DFT results

According to r2SCAN, In3Sn2 (R-3m) has a small-sphere absorption in water over the 400–700 nm range of 4.0 μm²/μm³ and a small-sphere absorption in water over the 700–1350 nm range of 1.1 μm²/μm³.
According to r2SCAN, CaY4Mg5 (P4/mmm) has a PDOS(EF) of calcium 3d orbitals per eV per atom of Ca of 0.76 and a PDOS(EF) of yttrium 4d orbitals per eV per atom of Y of 1.28.
According to HSE06 with spin–orbit coupling, p-type transport in calcium monophosphide (P-62m) has a maximum power factor divided by relaxation time at 300 K of 5.7 ×10¹⁰ W/(m K² s), a maximum power factor divided by relaxation time at 600 K of 16 ×10¹⁰ W/(m K² s) and a maximum power factor divided by relaxation time at 900 K of 28 ×10¹⁰ W/(m K² s).
At the PET-OMat-S (machine-learned potential) level, YInSe2 (R-3m) (remark: without LO-TO splitting) shows an ω_max(Γ) of 192 cm^-1.
At the r²SCAN+rVV10 shifted to the HSE06 gap level, TmHI2 (R3m) (remark: 4f levels left out) shows an optical absorption edge at 1 μm⁻¹ (direct transitions only) of 4.10 eV, a calculated energy difference ΔE (absorption onset minus band gap) of 0.41 eV, an optical absorption edge at 10 μm⁻¹ (direct transitions only) of 4.15 eV, a direct absorption coefficient at 589 nm of 0.00 per μm and an ideal solar cell efficiency for a 0.5 μm thick absorber with direct absorption only of 0.0 %.
According to HSE06, C14H20CuN10O8 (P-1) has a magnitude of the largest Cu magnetic moment within atomic spheres of 0.75 μ_B.
At the rMS-RPBEl level, TiCoAuGa (I-4m2) (under 4 GPa) shows a density of states within about 0.2 eV of the Fermi energy of 0.374 states/eV per atom, a Fermi-surface average of vF of 3.229 10⁵ m/s, an electron spin polarization in an energy window around EF of 1.37 % and a maximum spin magnetic moment on a single atom of 1.296 μ_B.
At the r²SCAN with spin–orbit coupling level, p-type transport in MgHfNi2Bi2 (I-42d) (remark: The undoped crystal's own electrons and holes change the coefficient by 10 μV/K or more up to 10¹⁸ per cm³ at 300 K, up to 10¹⁹ at 600 K and up to 10²⁰ at 900 K, and the second set's often at heavier doping and lower temperature too. Those values hang on the gap, and on giving electrons and holes the same relaxation time. HSE06 gives these bands a gap of 0.26 eV) shows a thermopower at 300 K for a doping level of 1e+18 cm⁻³ of 293 uV/K, a thermopower at 300 K for a doping level of 1e+19 cm⁻³ of 172 uV/K, a thermopower at 300 K for a doping level of 1e+20 cm⁻³ of 72 uV/K and a thermopower at 300 K for a doping level of 1e+21 cm⁻³ of 34 uV/K.
According to r²SCAN+rVV10 shifted to the HSE06 gap, Ba3YInS6 (R-3c) has an optical absorption edge at 1 μm⁻¹ (direct transitions only) of 3.71 eV, a calculated energy difference ΔE (absorption onset minus band gap) of 0.25 eV, an optical absorption edge at 10 μm⁻¹ (direct transitions only) of 3.82 eV, a direct absorption coefficient at 589 nm of 0.00 per μm and an ideal solar cell efficiency for a 0.5 μm thick absorber with direct absorption only of 0.5 %.
At the r2SCAN level, Sc2MnGa5 (I4/mmm) shows a minimum Ga–Ga interatomic distance of 2.87 Å, a minimum Mn–Ga interatomic distance of 2.87 Å and a minimum Sc–Ga interatomic distance of 2.87 Å.
According to r2SCAN, Hf4Cu2S (C2/m) has a copper electric field gradient (Vzz) of -4.27 ×10²¹ V/m², a ηQ(Cu) of 0.30, a magnitude of e²qQ/h at the Cu site of 22.7 MHz, a highest Cu NQR frequency of 11.5 MHz, a sulfur electric field gradient (Vzz) of -1.25 ×10²¹ V/m² and a ηQ(S) of 0.37.
According to r2SCAN, Ca2Mg3Rh (R-3m) has a ΔHf of -0.19 eV/atom.